Simulation summary

According to HSE06, TlLu$_6$Sc$_5$O$_{18}$ (space group Cm) has a calculated band gap with SOC of 4.17 eV, a theoretical density of 7.42 g/cm3 and an energy relative to the most stable decomposition products of 39 meV/atom.